Mg2La2Ag2SiGe3 (C2)
functional: DFT-PBEsol
unit cell volume: 411.9 Å³
number of formula units Z: 2

AlCr3Mn2Se8 (R-3m)
functional: DFT-HSE06
unit cell volume (hexagonal axes, 42 atoms): 915.9 Å³
volume per atom: 21.81 Å³

TlHgAsSe (R3m)
functional: PET-OMAD-S (machine-learned potential)
unit cell volume (hexagonal axes): 355.5 Å³
number of formula units Z: 3

CoLi2O3 (C2/m)
functional: DFT-HSE06
unit cell volume (24 atoms): 189.6 Å³

C16H22Br6F2N2Pb (P-1)
functional: r2SCAN+rVV10
unit cell volume (Z = 1): 602.9 Å³
volume per atom: 12.30 Å³

NiPtZr2Ge2 (R3m)
functional: DFT-PBEsol
unit cell volume (hexagonal axes, Z = 3): 321.8 Å³
volume per atom: 17.88 Å³

LaGeBr (P4/nmm)
functional: r2SCAN+rVV10
unit cell volume (6 atoms): 157.6 Å³

In2AlAs3 (I-4m2)
functional: DFT-PBE
unit cell volume: 328.9 Å³
number of formula units Z: 2

AlAuHf (P-6m2)
functional: DFT-HSE06
unit cell volume (Z = 1): 53.77 Å³

MnCaRb2F6 (Fm-3m)
functional: r2SCAN+U
unit cell volume: 654.8 Å³
number of formula units Z: 4

NiSe (P63mc)
functional: rev-vdW-DF2
unit cell volume: 74.23 Å³
number of atoms in the cell: 4
volume per atom: 18.56 Å³

GeSiO4 (C2)
functional: DFT-r2SCAN
unit cell volume: 367.0 Å³
number of formula units Z: 4

Mg4Ag3Al (P4/mmm)
functional: SevenNet-l3i5 (machine-learned potential)
remark: doubtful: it relaxed to a cell whose proportions differ from the given one's by over 8%
unit cell volume (8 atoms): 149.7 Å³

Co8Ge (I4/mmm)
functional: DFT-r2SCAN
unit cell volume: 200.7 Å³
number of atoms in the cell: 18
volume per atom: 11.15 Å³

CrYLaN4 (P2_1/m)
functional: MACE-MPA-0 (machine-learned potential)
unit cell volume: 204.4 Å³
number of formula units Z: 2

HfVO4 (Cmmm)
functional: SevenNet-0 (machine-learned potential)
unit cell volume: 138.6 Å³
number of atoms in the cell: 12
volume per atom: 11.55 Å³

Ag2Ga2SeTe3 (C2)
functional: PET-OMAD-S (machine-learned potential)
unit cell volume: 455.4 Å³
number of formula units Z: 2

ZnAu3Hf2 (P4mm)
functional: DFT-PBEsol
unit cell volume: 106.1 Å³
number of atoms in the cell: 6

Ta2K3AsSe11 (Cc)
functional: DFT-r2SCAN
unit cell volume (Z = 4): 1964 Å³

Al3InO6 (R3)
functional: DFT-PBE
unit cell volume (hexagonal axes): 292.1 Å³
number of formula units Z: 3
volume per atom: 9.736 Å³

YHfPdCu (F-43m)
functional: SevenNet-0 (machine-learned potential)
unit cell volume (16 atoms): 309.7 Å³

NbTaO5 (Pmn2_1)
functional: CHGNet 0.3.0 (machine-learned potential)
unit cell volume: 201.2 Å³
number of atoms in the cell: 14
volume per atom: 14.37 Å³

vanadium disulfide (VS2) (P-3m1)
functional: PBE+D3(BJ)
unit cell volume (Z = 1): 47.88 Å³

Ni5Co4Fe3 (Pmm2)
functional: EAM (force field)
unit cell volume: 134.0 Å³
number of formula units Z: 1
volume per atom: 11.17 Å³

Sc3GaO (Pmmm)
functional: DFT-HSE06
unit cell volume (Z = 1): 84.25 Å³

Ru7W6 (R-3m)
functional: DFT-r2SCAN
unit cell volume (hexagonal axes): 580.3 Å³
number of formula units Z: 3

NbZr2ScC4 (P2/m)
functional: DFT-r2SCAN
unit cell volume (Z = 1): 99.18 Å³

TaSrF7 (P2_1/m)
functional: DFT-PBEsol
unit cell volume: 236.0 Å³
number of atoms in the cell: 18
volume per atom: 13.11 Å³

Ag2RhF8 (C2/m)
functional: SevenNet-0 (machine-learned potential)
unit cell volume: 335.4 Å³
number of atoms in the cell: 22

ZnTlCl4 (P-3)
functional: DFT-r2SCAN
unit cell volume (Z = 2): 318.0 Å³
volume per atom: 26.50 Å³

Mg2PbSiBi4 (I-4)
functional: DFT-HSE06
unit cell volume: 575.1 Å³
number of atoms in the cell: 16

bcc tantalum metal
functional: DFT-PBEsol
unit cell volume (2 atoms): 35.29 Å³